Compound; Symmetry; Functional; Unit cell volume [Å³]; Number of formula units Z
Li3SbS4; Pmn2_1, #31; HSE06+D3; 326.2; 2
AgNb; Cmme, #67; r²SCAN; 140.7; 4